When monoclinic TaSnS4 in C2/m is calculated with r2SCAN+rVV10, the resistivity × MFP, worst axis is 133 ×10⁻¹⁶ Ω m². We ran r2SCAN+U+rVV10 on triclinic MoKH2Cl8 in P-1 and found that its average electron effective mass is 3.50 m0. When rhombohedral Al8TaSc3 in R3m is calculated with DFT-r2SCAN, the density of states at the Fermi level is 0.37 per eV per atom. We ran r2SCAN+U on trigonal VCrNaCl6 in P-31c and found that its J_s is 0.34 T. When monoclinic Sn2PbGeTe4 in P2/m is calculated with r2SCAN+rVV10, the formation energy per atom is -0.24 eV atom⁻¹. When tetragonal Fr2SbIBr4 in I4mm is calculated with PET-MAD-S 1.6 (machine-learned potential), the formation energy per atom is -1.44 eV atom⁻¹. When VRuB in P-62m is calculated with DFT-r2SCAN, the minimum ruthenium–boron bond distance d_min is 2.16 Å and the minimum vanadium–boron bond distance d_min is 2.38 Å. When beta′-gadolinium molybdate is calculated with DFT-r2SCAN, the average electron effective mass is 3.10 m0.